Calculated properties

formula & symmetry & theory & result \\
\hline
AuSb₂ & Pnnm & AM05 & volume of the conventional unit cell 155.1 Å³; number of atoms in the cell 6 \\
BaHg2As2 & I4/mmm & DFT (r2SCAN) & unit cell volume 263.8 Å³; number of atoms in the cell 10 \\
LaSCl & P4/nmm & DFT (r2SCAN) & cell volume 143.2 Å³; number of atoms in the cell 6 \\
PbSi₅C₆ & P31m & GFN1-xTB (tight binding) & volume of the conventional unit cell 144.6 Å³; number of atoms in the cell 12 \\
AgCuAl₂S₄ & I4̄2m & PET-OMAD-S (machine-learned potential) & volume of the unit cell (Z = 2) 308.6 Å³; volume per atom 19.29 Å³ \\
Li₃Ti₂O₅ & Cm & r2SCAN+U & conventional cell volume 355.6 Å³; number of formula units Z 4 \\
V₈AlGa₃ & Immm & DFT (PBEsol) & cell volume 325.3 Å³; number of formula units Z 2 \\
MnNiBe2P & P4/nmm & r2SCAN+rVV10 & unit cell volume (10 atoms) 105.3 Å³ \\
Ba₄Hg₃Ga & Pmm2 & PET-OMat-S (machine-learned potential) & unit cell volume (Z = 1) 309.7 Å³; volume per atom 38.71 Å³ \\
Ca₂Zn(PO₄)₂·2H₂O & P1̄ & r2SCAN+rVV10 & cell volume V 182.6 Å³; number of atoms in the cell 19 \\
Be₂SeS & P4̄m2 & DFT (r2SCAN) & volume of the unit cell 63.08 Å³; number of formula units Z 1 \\
In8NP7 & P-4m2 & DFT (r2SCAN) & unit-cell volume 387.8 Å³; number of formula units Z 1 \\
ScAl₅N₆ & P3m1 & DFT (PBEsol) & unit-cell volume 132.9 Å³; number of formula units Z 1; volume per atom 11.08 Å³ \\
Ca₂FeSbO₆ & P2₁/m & r2SCAN+U & unit cell volume 234.4 Å³; number of atoms in the cell 20; volume per atom 11.72 Å³ \\
CaMgF₄ & Cmcm & DFT (PBE) & unit cell volume 329.7 Å³; number of formula units Z 4 \\
Hf2ZrSnSe8 & C2/m & r2SCAN+rVV10 & conventional cell volume (24 atoms) 618.5 Å³ \\
Ca₃Fe₂B₄C₄AsP & Aea2 & DFT (r2SCAN) & volume of the unit cell (Z = 4) 765.6 Å³; volume per atom 12.76 Å³ \\
HfSn & P2₁3 & DFT (r2SCAN) & unit-cell volume (8 atoms) 179.7 Å³ \\
TiO2 & P42/nmc & PW91 & conventional cell volume 60.81 Å³; number of atoms in the cell 6; volume per atom 10.13 Å³ \\
CaMg₃(CO₃)₄ & R3̄ & DFT (r2SCAN) & conventional cell volume (hexagonal axes) 597.6 Å³; number of formula units Z 3; volume per atom 9.960 Å³ \\
CS2 & P42/mnm & optB88-vdW & unit cell volume 155.9 Å³; number of formula units Z 2 \\
L12-ordered Au₃Ag & - & DFT (r2SCAN) & cell volume V 70.63 Å³; number of formula units Z 1 \\
MoRh₃Al₂ & P4/mmm & MACE-MPA-0 (machine-learned potential) & unit-cell volume (Z = 1) 83.37 Å³ \\
Pt & Fm-3m & DFT (PBEsol) & cell volume V (4 atoms) 59.91 Å³ \\
layered perovskite La₂Ti₂O₇ & P2₁ & r2SCAN+U & cell volume V 561.0 Å³; number of atoms in the cell 44 \\
YB₄ & P4/mbm & DFT-LDA & cell volume V 194.2 Å³; number of formula units Z 4; volume per atom 9.710 Å³ \\
Ba₂O₂Te & C2/m & HISS & conventional cell volume (10 atoms) 259.4 Å³; volume per atom 25.94 Å³ \\
In₈MoSSe₆ & P3m1 & r2SCAN+rVV10 & volume of the conventional unit cell 447.1 Å³; number of formula units Z 1; volume per atom 27.94 Å³ \\
Ge₂STe & Pmc2₁ & DFT-LDA & cell volume 185.3 Å³; number of formula units Z 2; volume per atom 23.16 Å³ \\
TaRu₃Si₂ & P4/mmm & TPSS & unit cell volume (Z = 1) 81.02 Å³; volume per atom 13.50 Å³ \\
Sc2C & Pnnm & optB86b-vdW & cell volume 100.1 Å³; number of formula units Z 2 \\
Ta₂BSe₂ & P3̄m1 & r2SCAN+rVV10 & unit cell volume 89.55 Å³; number of atoms in the cell 5 \\